Computed values

Calculations on Tl3Mn2GeCl9 (space group P-3m1) with HSE06 yield a maximum absolute local magnetic moment on Mn (atomic-sphere integration) of 4.43 Bohr magnetons.

With r2SCAN+rVV10, we obtain for C2/c SrSiO3(11-1) on R-3m Sr3V2O8(01-12) an ideal work of separation (W_sep) of 1.01 J/m², a minimum interfacial distance of 2.40 Å and a dipole-induced potential shift at the interface of 0.982 eV.